Computed values

compound, theory, remark, result
barium carbonate (101) grown on Rb2PtC2(10-10), r2SCAN+rVV10, -, work of separation 0.60 J/m^2; shortest interfacial contact distance 2.77 Å; interface dipole potential step ΔV 1.22 eV
rhodium(111) grown on BaAgP(0001), r2SCAN+rVV10, this method failed a lab check: work of separation, work of separation 1.14 J/m^2
calcium sulfide (100) grown on CsS(101), r2SCAN+rVV10, -, work of separation 0.261 J/m^2; shortest interfacial contact distance 3.02 Å; interface dipole potential step ΔV 1.98 eV
yttrium dihydride (110) grown on TiW(110) [bcc (110)], r2SCAN+rVV10, -, work of separation 2.06 J/m^2; shortest interfacial contact distance 2.06 Å; ΔΦ (YH2 relative to TiW) -2.90 eV
ruthenium(0001) grown on hafnium(0001), r2SCAN+rVV10, -, work of separation 5.50 J/m^2; shortest interfacial contact distance 2.53 Å; ΔΦ (Ru relative to Hf) 0.417 eV
YPd3(110) grown on ferroelectric orthorhombic hafnium oxide (110), r2SCAN+rVV10, this method failed a lab check: work of separation, work of separation 1.71 J/m^2
aluminum phosphide (100) grown on calcium oxide (100), r2SCAN+rVV10, -, work of separation 1.47 J/m^2; shortest interfacial contact distance 1.82 Å; interface dipole potential step ΔV 2.81 eV
RbLuSe2(10-14) grown on RbHoSe2(10-14), r2SCAN+rVV10, -, work of separation 0.936 J/m^2; shortest interfacial contact distance 2.83 Å; interface dipole potential step ΔV 0.0170 eV
titanium dioxide (101) (I41/amd) grown on cubic zinc sulfide (110), r2SCAN+rVV10, -, work of separation 0.969 J/m^2; shortest interfacial contact distance 2.01 Å; interface dipole potential step ΔV -0.279 eV
"sodium(110) grown on diplatinum silicide (101), lattice match 3", r2SCAN+rVV10, -, work of separation 1.69 J/m^2; shortest interfacial contact distance 2.80 Å; ΔΦ (Na relative to Pt2Si) -2.13 eV
P-1 CaGe2O5(010) on P4/nmm BiOF(001), r2SCAN+rVV10, -, work of separation 0.729 J/m^2; shortest interfacial contact distance 2.29 Å; interface dipole potential step ΔV 0.598 eV
strontium(111) deposited on β-gallia-structured gallium oxide (100), r2SCAN+rVV10, this method failed its lab check, work of separation 1.45 J/m^2; equilibrium contact angle 0 deg
lanthanum zirconate (110) grown on silicon(110), r2SCAN+rVV10, -, work of separation 1.25 J/m^2; shortest interfacial contact distance 1.69 Å; interface dipole potential step ΔV -1.98 eV
calcium tungstate (001) grown on KPrO2(10-14), r2SCAN+rVV10, -, work of separation 0.759 J/m^2; shortest interfacial contact distance 2.24 Å; interface dipole potential step ΔV 1.55 eV
HoRh(110) grown on tin dioxide (110), r2SCAN+rVV10, this method failed a lab check: work of separation, work of separation 3.03 J/m^2
antimony trisulfide (100) grown on tungsten trioxide (001), r2SCAN+rVV10, -, work of separation 0.18 J/m^2; shortest interfacial contact distance 2.76 Å; interface dipole potential step ΔV -1.17 eV